First-principles data

Compound; Space group; Case; Theory; Remark; Result
Pmc21 InGaN2(100) [wurtzite (11-20)] on Pm-3m SrTiO3(110); -; -; r2SCAN+rVV10; -; "ideal work of separation 1.46 J m-2; shortest distance across the interface 1.86 Å; interface dipole 1.26 eV"
Ti4ZnC2As; P-6m2; -; DFT (r2SCAN); -; "unscreened intraband plasma energy 3.57 eV; lowest principal unscreened plasma frequency 2.01 eV; lowest bulk plasmon energy 17.44 eV; αs (opaque sample) 46 %; T_lum (film thickness 10 nm) 29 %; hyperbolic window width 0.00 eV"
Ni2RhPt6; C2/m; -; DFT (r2SCAN); -; "principal EFG component Vzz at the Ni site -1.82 ×10²¹ V/m²; EFG asymmetry (Ni) 0.60; magnitude of the Ni quadrupole coupling constant 7.13 MHz; highest Ni NQR frequency 3.77 MHz; principal EFG component Vzz at the Rh site -4.78 ×10²¹ V/m²"
cubic perovskite CsSrF3; -; (2 1 0) face, top layer SrF2, then CsF, from the bulk band edges; DFT (r2SCAN); -; surface ionization potential (IP) 7.0 eV
Ba2Pd(AsO4)2; C2/m; holes in the valence band; HSE06+SOC; The holes are so heavy that they may hop rather than move in bands, which the calculation assumes; "300 K Seebeck coefficient when doped to 1e+18 carriers per cubic centimeter 757 μV/K; 300 K Seebeck coefficient when doped to 1e+19 carriers per cubic centimeter 559 μV/K; 300 K Seebeck coefficient when doped to 1e+20 carriers per cubic centimeter 360 μV/K; 300 K Seebeck coefficient when doped to 1e+21 carriers per cubic centimeter 153 μV/K"
CdC2O4; P21/c; at 300 K; DFT (r2SCAN); -; "median group velocity of heat-carrying phonons along the direction of highest thermal conductivity 3.1 km s⁻¹; median phonon lifetime (heat-carrying modes, κ_max direction) 5.4 ps"
Ag2CdSiSe3Te; Cm; under biaxial strain of +1.5% in the (100) plane; hybrid DFT (HSE06); -; average volume per atom 28 Å³/atom
SrCaSe2; P4/nmm; La substituting for Ca (La_Ca), at the defect's most favorable μ limit; r2SCAN+rVV10 with HSE06 band edges; further charges may be stable; "formation energy (charge +1, Fermi level at VBM) -2.33 eV; formation energy (charge 0, Fermi level at VBM) 0.62 eV"
Ti2VMo5; I4/mmm; -; DFT (r2SCAN); -; "Ti 3d partial density of states at the Fermi level per eV per Ti atom 1.09; V 3d partial density of states at the Fermi level per eV per V atom 0.99; Mo 4d partial density of states at the Fermi level per eV per Mo atom 0.84"
BaNb4O6; P4/mmm; (101) surface, ending in half a plane of BaNb over NbO2; DFT (r2SCAN); -; surface energy γ 1.7 J m-2
Ba4Zn4Al; P42/n; -; DFT (r2SCAN); -; "principal EFG component Vzz at the Ba site -9.34 ×10²¹ V/m²; EFG asymmetry (Ba) 0.42; magnitude of the Ba quadrupole coupling constant 53.3 MHz; highest Ba NQR frequency 27.4 MHz; principal EFG component Vzz at the Zn site -5.23 ×10²¹ V/m²; EFG asymmetry (Zn) 0.04"
SrCuInS3; P21/m; Li on Sr's site, in the growth that favours it most; r2SCAN with HSE06 band edges; further charges may be stable; formation energy for EF in the middle of the band gap 0.11 eV